Task: estimate the MACE-MPA-0 (machine-learned potential) result for Ge2Ni6Si (P-62m).
Answer: volume of the conventional unit cell 104.6 Å³ and number of formula units Z 1